{"compound": "hexagonal Zr2Se", "space_group": "P63/mmc, no. 194", "system": "substitutional tellurium impurity at the selenium site, site fraction 1/8", "method": "DFT-HSE06", "DOS within ~0.4 eV of EF [states/eV per atom]": 0.433}
{"compound": "mitrofanovite Pt3Te4", "space_group": "R-3m, no. 166", "system": "substitutional lithium impurity at the platinum site (next to 3 Pt and 3 Te), site fraction 1/12", "method": "DFT-PBEsol", "DOS within ~0.4 eV of EF [states/eV per atom]": 0.379}
{"compound": "monoclinic Pd2InF8", "space_group": "C2/m, no. 12", "system": "substitutional oxygen impurity at the fluorine site (site 3 of 3), site fraction 1/24", "method": "DFT-PBEsol", "remark": "doubtful: the average over energy may be far from the value at the Fermi level itself, and can even change the other way", "DOS within ~0.4 eV of EF [states/eV per atom]": 0.333}
{"compound": "PdSnF6", "space_group": "R-3", "method": "DFT-PBEsol", "DOS within ~0.4 eV of EF [states/eV per atom]": 0.512}
{"compound": "orthorhombic Hf4Fe4Cu2Rh2AlIn3", "space_group": "Fmm2, no. 42", "system": "ε_biax = +0.5% in the (001) plane", "method": "HSE12s", "DOS within ~0.4 eV of EF [states/eV per atom]": 0.255, "spin polarization near EF [%]": 10.81, "largest local magnetic moment (spin contribution) [μB]": 2.909}
{"compound": "A15 Nb3Si", "method": "r2SCAN+rVV10", "DOS within ~0.4 eV of EF [states/eV per atom]": 1.056}
{"compound": "ScIn", "space_group": "P4/mmm", "system": "neutral Sc vacancy, 32-atom cell", "method": "r2SCAN+rVV10", "DOS within ~0.4 eV of EF [states/eV per atom]": 0.751}
{"compound": "trigonal Ni4Ag3In3", "space_group": "P-3m1, no. 164", "system": "neutral nickel self-interstitial, 30 atoms/cell", "method": "DFT (LDA)", "DOS within ~0.4 eV of EF [states/eV per atom]": 0.581}